First-principles data

- Y4ON3 (space group Pm-3m, no. 221): DFT-r2SCAN lightness in the CIE L*a*b* color space 31, colour parameter a* -2, CIE 1976 b* coordinate -27, C* 27
- Y3ZnTe2 (space group Immm): r2SCAN+rVV10 lightness in the CIE L*a*b* color space 66, colour parameter a* 1, CIE 1976 b* coordinate 6, C* 6
- Sr2Ag2Zn3 (space group C2/m, no. 12): DFT-r2SCAN lightness in the CIE L*a*b* color space 86, colour parameter a* 2, CIE 1976 b* coordinate 3, C* 3
- Ca3Au2Ga (space group P4/mmm, no. 123): DFT-r2SCAN lightness in the CIE L*a*b* color space 78, colour parameter a* 6, CIE 1976 b* coordinate 7, C* 9